First-principles data

Q: What does r²SCAN with HSE06 band edges give for V_Na in UBa₂Na₂O₂S₄ (space group No. 2) (at the defect's most favorable μ limit) (remark: further charges may be stable)?
A: The defect formation energy ΔH_D,q (q = 0, E_F = E_V) is 1.35 eV and the defect formation energy ΔH_D,q (q = -1, E_F = E_V) is 1.98 eV.

Q: What does r²SCAN with HSE06 band edges give for Siᵢ in sinoite (Si₂ON₂) (at the defect's most favorable μ limit)?
A: The defect formation energy ΔH_D,q (q = +3, E_F = E_V) is -0.99 eV, the defect formation energy ΔH_D,q (q = +2, E_F = E_V) is -0.49 eV, the defect formation energy ΔH_D,q (q = +1, E_F = E_V) is 2.15 eV, the defect formation energy ΔH_D,q (q = 0, E_F = E_V) is 6.04 eV and the defect formation energy ΔH_D,q (q = -1, E_F = E_V) is 10.76 eV.

Q: What does r²SCAN with HSE06 band edges give for Oᵢ in bismuth vanadium oxide Bi₄V₂O₁₁ (space group No. 2) (at the defect's most favorable μ limit) (remark: further charges may be stable)?
A: The defect formation energy ΔH_D,q (q = +2, E_F = E_V) is 0.32 eV, the defect formation energy ΔH_D,q (q = +1, E_F = E_V) is 1.27 eV, the defect formation energy ΔH_D,q (q = 0, E_F = E_V) is 2.26 eV and the defect formation energy ΔH_D,q (q = -2, E_F = E_V) is 4.18 eV.

Task: estimate the r²SCAN with HSE06 band edges result for Hᵢ in Mg₃SeS₂ (space group No. 71) (at the defect's most favorable μ limit).
Answer: defect formation energy ΔH_D,q (q = +1, E_F = E_V) 0.50 eV and defect formation energy ΔH_D,q (q = -1, E_F = E_V) 5.48 eV

Q: What does r²SCAN with HSE06 band edges give for Oᵢ in ZrPO₄F (space group No. 15) (at the defect's most favorable μ limit)?
A: The defect formation energy ΔH_D,q (q = +1, E_F = E_V) is 1.55 eV, the defect formation energy ΔH_D,q (q = 0, E_F = E_V) is 2.90 eV and the defect formation energy ΔH_D,q (q = -1, E_F = E_V) is 5.29 eV.

Q: What does r²SCAN+rVV10 with HSE06 band edges give for V_Ge in ordered GeTe₀.₂₅Se₀.₇₅ (space group No. 160) (Wyckoff position 9b at (0.16, 0.84, 0.33), most favourable chemical potential limit for the defect) (remark: Its formation energy is below zero at every Fermi level, so either the crystal takes up this defect in bulk, or a competing phase that would limit it isn't listed)?
A: The defect formation energy ΔH_D,q (q = 0, E_F = E_V) is -0.17 eV, the defect formation energy ΔH_D,q (q = -1, E_F = E_V) is -0.17 eV and the defect formation energy ΔH_D,q (q = -2, E_F = E_V) is -0.16 eV.

Q: What does r²SCAN with HSE06 band edges give for vanadium replacing titanium in bismuth titanium oxide Bi₄Ti₃O₁₂ (space group No. 7) (2a site (0.58, 0.25, 0.36), most favorable growth conditions for the defect)?
A: The defect formation energy ΔH_D,q (q = +1, E_F = E_V) is -1.83 eV, the defect formation energy ΔH_D,q (q = -1, E_F = E_V) is 3.27 eV and the defect formation energy ΔH_D,q (q = -2, E_F = E_V) is 6.55 eV.

Q: What does r²SCAN with HSE06 band edges give for F_Se in Ag₅PO₄Se (space group No. 129) (at the defect's most favorable μ limit)?
A: The defect formation energy ΔH_D,q (q = +1, E_F = E_V) is 0.77 eV, the defect formation energy ΔH_D,q (q = 0, E_F = E_V) is 1.26 eV and the defect formation energy ΔH_D,q (q = -1, E_F = E_V) is 1.93 eV.